Calculated properties

When BiAl2Se4 (space group P4/nnc) is calculated with PBEsol, harmonic, the ω_upper/ω_lower for the first phonon band gap (PBEsol, 1 if none) is 1.4, the PBEsol zero-point energy is 32.5 meV per atom and the S_vib (298 K, PBEsol) is 254.8 J/(mol K).